crystal	symmetry	system	functional	result
monoclinic Sc2PtGe2	C2/m	-	HSE06	computed VBM–CBM gap 0.00 eV
Na2Zn2Si2O7	Ama2	-	HSE06	computed minimum vertical gap between the valence and conduction bands 5.65 eV
tetragonal Ga2Te3	I4_1md	-1.5% biaxial strain in the (001) plane	r2SCAN	min. optical phonon freq. at Γ (imag. as negative) 34.92 cm-1; average electronic part of the relative permittivity 7.157; orientationally averaged refractive index in the long-wavelength limit 2.675
HfGaAl2	P4/mmm	-	r2SCAN	density of states N(E) averaged over approximately EF ± 0.2 eV 0.426 states/eV per atom; orientationally averaged unscreened plasma frequency 7.444 eV; bare in-plane plasma frequency ωp,ab 7.429 eV; ħω_p,c 7.474 eV; mean ρ0 × λ over crystal directions 8.782 10⁻¹⁶ Ω m²; ab-plane ρ × λ 8.720 10⁻¹⁶ Ω m²